[WC] Fe2Ni (space group Cmme) (remark: another spin order may be lower): total magnetic moment = 4.97 μB per formula unit
[r2SCAN+rVV10] Mg3Bi2Te (space group No. 12): net moment per formula unit = 0.00 μB